According to r2SCAN, CaZn3Al2 (space group Cmcm) has an average Bader volume of Ca of 14.9 Å³, an average Bader volume of Zn of 22.6 Å³ and an average Bader volume of Al of 14.0 Å³.